DFT results

- HfNb2Mn (Immm): r2SCAN meta-GGA Drude plasma frequency 5.00 eV, rms band velocity at the Fermi level 4.78 ×10⁵ m/s, ρ·λ 10.0 ×10⁻¹⁶ Ω m², lowest Drude plasma frequency 4.24 eV, ħω_p (max) 5.75 eV, figure of merit ρλ along the optimal transport axis 7.50 ×10⁻¹⁶ Ω m²
- BaRh<sub>2</sub>AsP (Cmcm, No. 63): r2SCAN meta-GGA Drude plasma frequency 2.92 eV, rms band velocity at the Fermi level 4.06 ×10⁵ m/s, ρ·λ 25.5 ×10⁻¹⁶ Ω m², lowest Drude plasma frequency 2.61 eV, ħω_p (max) 3.21 eV, figure of merit ρλ along the optimal transport axis 21.1 ×10⁻¹⁶ Ω m²
- ScZrIrCu (F-43m, No. 216): r2SCAN meta-GGA Drude plasma frequency 4.09 eV, rms band velocity at the Fermi level 3.96 ×10⁵ m/s, ρ·λ 11.9 ×10⁻¹⁶ Ω m²
- Sr<sub>2</sub>Rh<sub>4</sub>CuSn<sub>3</sub> (P-4m2, No. 115): r2SCAN meta-GGA Drude plasma frequency 3.30 eV, rms band velocity at the Fermi level 4.66 ×10⁵ m/s, ρ·λ 21.6 ×10⁻¹⁶ Ω m², lowest Drude plasma frequency 2.58 eV, ħω_p (max) 3.60 eV, figure of merit ρλ along the optimal transport axis 18.3 ×10⁻¹⁶ Ω m²
- Ca5Zn4 (P21/c): r2SCAN meta-GGA Drude plasma frequency 2.91 eV, rms band velocity at the Fermi level 3.22 ×10⁵ m/s, ρ·λ 20.5 ×10⁻¹⁶ Ω m², lowest Drude plasma frequency 2.63 eV, ħω_p (max) 3.17 eV, figure of merit ρλ along the optimal transport axis 17.2 ×10⁻¹⁶ Ω m²
- La<sub>2</sub>Rh<sub>3</sub>InGe<sub>4</sub> (P-4m2, No. 115): r2SCAN meta-GGA Drude plasma frequency 4.07 eV, rms band velocity at the Fermi level 4.91 ×10⁵ m/s, ρ·λ 15.3 ×10⁻¹⁶ Ω m², lowest Drude plasma frequency 2.54 eV, ħω_p (max) 4.65 eV, figure of merit ρλ along the optimal transport axis 12.1 ×10⁻¹⁶ Ω m²
- Pd<sub>2</sub>ZrAl (R-3m, No. 166): r2SCAN meta-GGA Drude plasma frequency 5.21 eV, rms band velocity at the Fermi level 5.76 ×10⁵ m/s, ρ·λ 10.8 ×10⁻¹⁶ Ω m²
- Ba<sub>2</sub>Fe<sub>2</sub>Si<sub>2</sub>C (C2/m, No. 12): r2SCAN meta-GGA Drude plasma frequency 2.29 eV, rms band velocity at the Fermi level 2.89 ×10⁵ m/s, ρ·λ 29.3 ×10⁻¹⁶ Ω m², lowest Drude plasma frequency 1.08 eV, ħω_p (max) 3.19 eV, figure of merit ρλ along the optimal transport axis 16.3 ×10⁻¹⁶ Ω m²